Formula  Space group  Functional  Remark  Total magnetization per formula unit [μB]
trigonal Cs₃K(TeO₃)₂  P3̄, No. 147  r2SCAN+rVV10  -  0.00
tetragonal RbFeIrAs₂  I4̄m2, No. 119  r²SCAN  -  0.00
tetragonal CsFe₂P₄  I4/mmm, No. 139  GGA-PBEsol  -  0.00
orthorhombic BeBPS  Pmm2, No. 25  HSE06  -  0.00
RhSbO4  I41md  r²SCAN  -  0.00
Zr2VSi2Ge  Cmmm  GGA-PBEsol  another spin order may be lower  0.69
In3NbS6  P21/m  r2SCAN+rVV10  -  0.00
triclinic TiWSiO₄(PO₄)₂  P1̄, No. 2  r2SCAN+U+rVV10  -  0.00
tetragonal YHf₄Mn₅  P4/mmm, No. 123  MS-PBEl  another spin order may be lower  6.80
hexagonal WMoN₄  P6̄m2, No. 187  r²SCAN  -  0.00
cubic CsCoBr₃  Pm3̄m, No. 221  r²SCAN  not the ground state  2.88
trigonal KNaMoO₄  P3, No. 143  r²SCAN  -  0.00
cubic ThRh₃  Pm3̄m, No. 221  rVV10  -  0.00
tetragonal CoFeIn₂Th₄As₂O₁₀  P4̄m2, No. 115  r²SCAN  -  0.00
tetragonal YCo₂SiP  I4mm, No. 107  rev-vdW-DF2  -  0.60
tetragonal Zr₃SiO₈  I4̄2m, No. 121  PBE0  -  0.00
rhombohedral La₂CoCuO₆  R3̄, No. 148  GGA-PBEsol  -  2.00
rhombohedral LaV₅O₁₂  R3̄m, No. 166  r²SCAN  another spin order may be lower  3.98
tetragonal Mn₁₁Pd₂₁  P4/mmm, No. 123  GGA-PBEsol  -  19.68
tetragonal Lu₂TaIr₅Si₂  P4/mbm, No. 127  GGA-PBE  -  0.00
monoclinic Ti₄Ta₁₁  C2/m, No. 12  GGA-PBEsol  -  0.00
ThB2  P6/mmm  r²SCAN  -  0.00
rhombohedral Sc₃InS₆  R3, No. 146  r²SCAN  -  0.00
Ca2Y2Mn2O9  P321  HSE06  the magnetic order is undecided  0.00